Simulation summary

When NaEuW2O8 in I-4 is calculated with DFT (r2SCAN), the Nv at 300 K is 1.9e+20 cm^-3, the ΔE to next VB (same spin) is 0.00 eV and the depth of the opposite-spin valence-band top below the VBM is 0.12 eV.